First-principles data

Compound; Symmetry; Functional; Remark; Result
BaBe2TiO5; R3m; r²SCAN; -; net moment 0.00 μB/formula unit
intermetallic SrGdBi; I4/mmm, no. 139; PBEsol; -; net magnetic moment 7.75 μB per formula unit
pyrochlore Pr₂Zr₂O₇; -; r²SCAN; 4f moments left out; total spin moment per formula unit 0.00 μB
SbNS₂Cl₆; Immm, no. 71; r2SCAN+D4; -; net moment 0.00 μB/formula unit
LaMnNi4; P-6m2; r²SCAN; -; magnetic moment per formula unit 4.98 μB
Li₂SnTeO₆; Pnn2, no. 34; r2SCAN+rVV10; -; net magnetic moment per formula unit 0.00 μB
intermetallic LaCoRhGa₂; P2₁/m, no. 11; r²SCAN; -; total spin moment per formula unit 0.00 μB
gadolinium manganese oxide (Gd₄Mn₃O₁₂); P1̄, no. 2; r²SCAN; -; total magnetic moment per formula unit 0.00 μB
intermetallic CuFe; P6̄m2, no. 187; r²SCAN; another spin order may be lower; magnetic moment 2.80 μB per formula unit
intermetallic GdPt; Pnma, no. 62; vdW-DF2; in its own antiferromagnetic order; net magnetic moment per formula unit 0.00 μB
thallium lutetium yttrium oxide (Tl₂LuYO₄); P3m1, no. 156; r²SCAN; -; magnetic moment 0.00 μB/formula unit
FeOCl-type TiNBr; -; r2SCAN+D4; -; net magnetic moment per formula unit 0.00 μB